Calculated properties

- Ni7B (P4/mbm): DFT-r2SCAN (remark: the magnetic order is undecided) net magnetic moment μ 0.4 μB per atom
- CuGa3Sb2Se2 (P-4m2), cell parameters taken from CuGa3As2Se2: DFT-r2SCAN lowest q = 0 optical phonon frequency ν_opt (minus sign if imaginary) 30.49 1/cm
- MgNiGa4 (Cmcm): DFT-r2SCAN average partial charge on magnesium by Bader partitioning 1.60 e, average partial charge on nickel by Bader partitioning -0.94 e, average partial charge on gallium by Bader partitioning -0.16 e
- TaAs (I41md), +1.5% shear strain between [001] and [110]: DFT (LDA) lowest q = 0 optical phonon frequency ν_opt (minus sign if imaginary) 126.7 1/cm
- ThScZn2Ga2 (P-3m1): DFT-r2SCAN intensity reflection coefficient at 450 nm 48 %, intensity reflection coefficient at 550 nm 53 %, intensity reflection coefficient at 633 nm 58 %, intensity reflection coefficient at 650 nm 58 %
- ordered InBr1.5I1.5 (P-6), under 3 GPa pressure: DD-RSH-CAM calculated direct gap Eg,dir 2.733 eV
- LaCrS3 (Pnma): DFT-r2SCAN elastic constant C11 125 GPa, elastic constant C12 56.7 GPa, elastic constant C13 71.3 GPa, elastic constant C22 173 GPa, elastic constant C23 49.4 GPa, elastic constant C33 160 GPa
- BeAg2PbSe4 (I-4): DFT-PBEsol polycrystalline shear modulus in the Voigt-Reuss-Hill approximation 16.08 GPa, Young's modulus (Voigt–Reuss–Hill average) 44.08 GPa, c11 71.37 GPa, c12 52.78 GPa, c13 48.90 GPa, c33 66.91 GPa
- Y2Cu2Ge (Cmmm): BEEF-vdW volume 20 A^3/atom
- K2Ag2SnSe4 (P2/c): r²SCAN+rVV10 hull distance 0.0 meV per atom, atomisation energy per atom 3.24 eV/atom, density 4.89 g/cm³, DFT+SOC formation energy -0.747 eV/atom; vs measured: K2Ag2SnSe4 (monoclinic): density = 4.845 g/cm³ (single crystal, from X-ray cell)
- Na2HgO2 (I4/mmm), V_O: r²SCAN with HSE06 band edges (remark: further charges may be stable) number of unpaired electrons in the +1 charge state 1, number of unpaired electrons in the 0 charge state 0.00
- La2IrPt (P21/m): DFT-r2SCAN DOS at EF with SOC 0.52 per eV per atom, SOC-corrected cohesive energy 5.80 eV/atom